Computed values

Task: estimate the HSE06 hybrid DFT result for Mn2DySi2 (space group I4/mmm).
Answer: net spin moment 2.6 μB per atom
When Mn2DySi2 (I4/mmm) is measured, the saturation moment per atom is 1.31 μB (ThCr2Si2 type, powder, 4.2 K, at 20 kOe, Faraday method).

Q: What does r2SCAN meta-GGA give for Ga2V5Ti (space group P-4m2)?
A: The net spin moment is 0.2 μB per atom.

Task: estimate the r²SCAN+rVV10 result for InBa4O (space group Cmcm).
Answer: net spin moment 0.2 μB per atom

Q: What does r2SCAN meta-GGA give for GaBeB (space group F-43m)?
A: The net spin moment is 0.0 μB per atom.